## tetragonal GaCu2BS4 (I-4), Si replacing Ga (Si(Ga))
HSE06 results
(-1/+1) charge transition level above the VBM: 2.16 eV
(-1/+1) charge transition level below the CBM: 0.92 eV
(-3/-1) charge transition level above the VBM: 2.93 eV
(-3/-1) charge transition level below the CBM: 0.15 eV